Simulation summary

When ordered Cu3Ga0.25Al0.75 in P4/mmm, #123 is calculated with DFT-r2SCAN, the density of states at the Fermi energy is 0.29 per eV per atom.
We ran r²SCAN+rVV10 on AgScTe3 in P21/m, #11 and found that its density of states at the Fermi energy is 0.084 per eV per atom.
When SrMgPt2Ga4 in Amm2 is calculated with DFT-r2SCAN, the density of states at the Fermi energy is 0.31 per eV per atom.
We ran DFT-r2SCAN on Y5Co2Cu in I4/mcm, #140 and found that its density of states at the Fermi energy is 0.87 per eV per atom.